PbZnSeTe [R3m] was studied in BEEF-vdW, where its cell volume V (hexagonal axes, 24 atoms) equals 850.2 Å³.